- B₂₀Ni₅₀W₃₀ metallic glass: r2SCAN meta-GGA (remark: a learned potential made the glass) vibrational entropy S_vib at room temperature 3.37 k_B per atom, vibrational zero-point energy 45.3 meV atom⁻¹
- SrCu₂Sn₂ (C2/m): r2SCAN meta-GGA energy above hull (E_hull) 0.0 meV atom⁻¹, cohesive energy per atom 3.60 eV per atom, DOS at E_F 0.37 per eV per atom, γ_band 4.35 mJ/(mol K²), theoretical density 6.72 g/cm^3, formation energy with SOC -0.374 eV per atom
- La₂Au₃In (Fmmm): r2SCAN meta-GGA energy above hull (E_hull) 41 meV atom⁻¹, cohesive energy per atom 4.26 eV per atom, DOS at E_F 0.67 per eV per atom, γ_band 9.48 mJ/(mol K²), theoretical density 10.95 g/cm^3, formation energy with SOC -0.853 eV per atom
- TiRhPd (P63/mmc): r2SCAN meta-GGA energy above hull (E_hull) 79 meV atom⁻¹, cohesive energy per atom 5.42 eV per atom, DOS at E_F 0.87 per eV per atom, γ_band 6.12 mJ/(mol K²), theoretical density 9.69 g/cm^3